Computed values

When Tl$_6$TeO$_{12}$ [R$\bar{3}$] is calculated with r2SCAN, the one-dimensional rms displacement of Tl atoms at 0 K is 0.032 Å, the one-dimensional rms displacement of Te atoms at 0 K is 0.029 Å and the one-dimensional rms displacement of O atoms at 0 K is 0.058 Å.